First-principles data

r²SCAN+rVV10 run on triclinic C3H3N7O3 (P-1) finished: mean net atomic charge of C from Bader analysis = 1.05 e, mean net atomic charge of H from Bader analysis = 0.25 e, mean net atomic charge of O from Bader analysis = -0.51 e, mean net atomic charge of N from Bader analysis = -0.34 e
r²SCAN run on Ba4PdO6 (R-3c) finished: mean net atomic charge of Ba from Bader analysis = 1.53 e, mean net atomic charge of Pd from Bader analysis = 1.31 e, mean net atomic charge of O from Bader analysis = -1.23 e
r²SCAN run on Y2RhZn6 (P-3m1) finished: mean net atomic charge of Y from Bader analysis = 1.64 e, mean net atomic charge of Rh from Bader analysis = -1.21 e, mean net atomic charge of Zn from Bader analysis = -0.35 e
r²SCAN+rVV10 run on monoclinic indium(II) sulfide (InS) (C2/m) finished: mean net atomic charge of In from Bader analysis = 0.98 e, mean net atomic charge of S from Bader analysis = -0.98 e
r²SCAN run on Mg5ZnO6 (C2/m) finished: mean net atomic charge of Mg from Bader analysis = 1.75 e, mean net atomic charge of Zn from Bader analysis = 1.30 e, mean net atomic charge of O from Bader analysis = -1.67 e
r²SCAN+rVV10 run on Ca4Sb3 (I-43d) finished: mean net atomic charge of Ca from Bader analysis = 1.38 e, mean net atomic charge of Sb from Bader analysis = -1.84 e
r²SCAN run on tetragonal SRO214 (Sr2RuO4) (I41/acd) finished: mean net atomic charge of Sr from Bader analysis = 1.59 e, mean net atomic charge of Ru from Bader analysis = 1.81 e, mean net atomic charge of O from Bader analysis = -1.25 e
r²SCAN+rVV10 run on monoclinic Hg2BiTlBr4 (Cm) finished: mean net atomic charge of Tl from Bader analysis = 0.69 e, mean net atomic charge of Bi from Bader analysis = 1.43 e, mean net atomic charge of Hg from Bader analysis = 0.06 e, mean net atomic charge of Br from Bader analysis = -0.56 e
r²SCAN run on orthorhombic Cu2La3Ca (Pmc21) finished: mean net atomic charge of Ca from Bader analysis = 1.22 e, mean net atomic charge of La from Bader analysis = 0.83 e, mean net atomic charge of Cu from Bader analysis = -1.86 e
r²SCAN run on rhombohedral ordered ScHf0.5Zr0.5 (R3m) finished: mean net atomic charge of Sc from Bader analysis = 1.01 e, mean net atomic charge of Hf from Bader analysis = -1.16 e, mean net atomic charge of Zr from Bader analysis = -0.86 e
r²SCAN run on hexagonal IrMg3Sc3Ge2 (P-62m) finished: mean net atomic charge of Sc from Bader analysis = 1.53 e, mean net atomic charge of Mg from Bader analysis = 1.51 e, mean net atomic charge of Ir from Bader analysis = -4.08 e, mean net atomic charge of Ge from Bader analysis = -2.52 e
r²SCAN run on monoclinic Al4Li9 (C2/m) finished: mean net atomic charge of Li from Bader analysis = 0.84 e, mean net atomic charge of Al from Bader analysis = -1.88 e
r²SCAN+rVV10 run on orthorhombic Bi2Rh2Ba (Fddd) finished: mean net atomic charge of Ba from Bader analysis = 1.31 e, mean net atomic charge of Rh from Bader analysis = -0.60 e, mean net atomic charge of Bi from Bader analysis = -0.06 e
r²SCAN run on MnAu4Zn7 (P-1) finished: mean net atomic charge of Mn from Bader analysis = 0.61 e, mean net atomic charge of Au from Bader analysis = -0.71 e, mean net atomic charge of Zn from Bader analysis = 0.32 e
r²SCAN+rVV10 run on NpBr2F (R3m) finished: mean net atomic charge of Np from Bader analysis = 2.13 e, mean net atomic charge of Br from Bader analysis = -0.66 e, mean net atomic charge of F from Bader analysis = -0.81 e
r²SCAN run on tetragonal Cu3Pt4Ni (I4/mmm) finished: mean net atomic charge of Ni from Bader analysis = 0.48 e, mean net atomic charge of Pt from Bader analysis = -0.42 e, mean net atomic charge of Cu from Bader analysis = 0.40 e